| Compound | Space group | Theory | Cell volume V [Å³] | Number of atoms in the cell |
|---|---|---|---|---|
| SrPd2As2 | I4/mmm, tetragonal | PBEsol | 194.8 | 10 |